DFT results

1. α-BiFeO3: GW (G0W0 from r²SCAN) calculated minimum direct band gap 2.92 eV, Z factor at the valence band edge 0.72, CBM quasiparticle weight Z 0.64
2. LiCrV2O7 (C2): r²SCAN + spin-orbit coupling orbital moment μL of Cr for b-axis magnetisation -0.028 μB
3. InP3O9 (Cc): r2SCAN static dielectric constant ε0 5.5
4. ilmenite-type MgSnO3: r2SCAN minimum tin–oxygen bond distance d_min 2.03 Å, minimum magnesium–oxygen bond distance d_min 2.06 Å
5. La3PdAu2Hg2In (Amm2): r2SCAN In 5p PDOS at EF (states/eV/In atom) 0.66
6. Y7Zn3 (Amm2): r2SCAN net magnetic moment μ 0.00 μB per atom
7. Ba2CaSn6 (P-3m1): r2SCAN bare conduction-electron plasma energy Ep 3.91 eV, minimum unscreened plasma energy over polarizations 2.02 eV, energy of the lowest-lying plasmon 11.05 eV, αs (opaque sample) 41 %, luminous transmittance T_lum for a 10 nm thin film 23 %, hyperbolic bandwidth 0.19 eV
8. Sr2PtAu (P4/mmm): r2SCAN interband ε2 at 3 eV 8.0, interband ε2 at 5 eV 4.1
9. MnGaCr2Te6 (R3): r²SCAN+rVV10 net magnetic moment μ 1.00 μB per atom
10. HfV4Mo5 (P4/mmm): r2SCAN N(EF) with SOC 0.87 per eV per atom
11. C2 Ni5Ge3(100) on C2/c Y2SiO5(10-1): r²SCAN+rVV10 (remark: this method failed a lab check: work of separation) work of separation 1.36 J/m²
12. Pd2AgAs (Cmcm): r2SCAN 4d-projected electron count per Pd site in the occupied bands 9.2, palladium 4d band centre (filled states only, Fermi level at zero) -3.30 eV, 4d-projected electron count per Ag site in the occupied bands 9.8, silver 4d band centre (filled states only, Fermi level at zero) -4.63 eV, 4s-projected electron count per As site in the occupied bands 1.7, arsenic 4s band centre (filled states only, Fermi level at zero) -11.86 eV
13. MgNiO2 (R-3m), temperature: 300: Boltzmann equation in PET-OMat, on a structure that the potential relaxed and DFT didn't (remark: without scattering by spins) bb component of the lattice thermal conductivity tensor at 300 K (BTE with MLIP force constants) 21.20 W m⁻¹ K⁻¹, c-axis lattice thermal conductivity at 300 K from the Boltzmann transport equation with a machine-learned potential 17.40 W m⁻¹ K⁻¹
14. Na2Co(HPO3)2 (P212121): r²SCAN+U average phonon frequency of the Na atoms 174 1/cm, average phonon frequency of the Co atoms 201 1/cm, average phonon frequency of the H atoms 1451 1/cm, average phonon frequency of the P atoms 588 1/cm, average phonon frequency of the O atoms 476 1/cm
15. BaCaZnP2 (Cmc2_1), at 300 K: r²SCAN+rVV10 grain-interior phonon thermal conductivity parallel to a at 100 nm grain size 3.1 W m⁻¹ K⁻¹, lattice thermal conductivity along the b axis within a single 100 nm grain 0.95 W m⁻¹ K⁻¹, lattice contribution to the thermal conductivity along c within one grain of size 100 nm 1.4 W m⁻¹ K⁻¹
16. CaPtP2O7 (Imma): r2SCAN VB1–VB2 splitting 1.65 eV
17. Mg2FeO4 (Cmmm): r²SCAN+U vibrational free energy at 50 K 79 meV per atom, vibrational free energy at 100 K 78 meV per atom, vibrational free energy at 200 K 74 meV per atom, vibrational free energy at 298 K 63 meV per atom, vibrational free energy at 600 K -3 meV per atom, vibrational free energy at 1000 K -144 meV per atom
18. CsRb2CuO2 (I4/mmm): r²SCAN+rVV10 cell volume per atom 24.7 Å³/atom
19. takedaite (Ca3(BO3)2), chlorine substitutional on oxygen, in the growth that favours it most: r²SCAN with HSE06 band edges defect formation energy at the valence band maximum (q = 0) 4.14 eV, defect formation energy at the valence band maximum (q = -1) 8.28 eV
20. ordered Mg0.75Hg0.25Se (Pmn2_1), vanadium substitutional on magnesium, site 4b at 0.25 0.33 0.5: r²SCAN+rVV10 with HSE06 band edges emission linewidth at 300 K for hole capture by the 0 charge state 0.38 eV
21. ordered MoTe0.5Se1.5 (P3m1): r²SCAN+rVV10 electron density-of-states effective mass 2.2 m0, 300 K effective density of conduction-band states NC 8.1e+19 cm⁻³, energy distance from the lowest conduction band to the next 0.44 eV, hole mass 1.4 m0, hole DOS effective mass 1.4 m0, effective DOS Nv (T = 300 K) 4.2e+19 cm⁻³
22. AgCuMgSnTe4 (I-4), -1% uniaxial strain along [001]: MACE-MPA-0 (machine-learned potential) softest optical mode frequency at q = 0 (negative if unstable) 38.46 1/cm
23. ScPSe2S2 (P-1): r²SCAN+rVV10 B0 20 GPa
24. WMo3Te2Se6 (P3m1), holes: HSE06 + spin-orbit coupling Seebeck coefficient at 300 K and a carrier concentration of 1e+18 cm⁻³ 562 μV/K, Seebeck coefficient at 300 K and a carrier concentration of 1e+19 cm⁻³ 365 μV/K, Seebeck coefficient at 300 K and a carrier concentration of 1e+20 cm⁻³ 171 μV/K